1. Ba₂MgN₃Sm (#62): r²SCAN (remark: 4f levels left out) calculated direct band gap 1.19 eV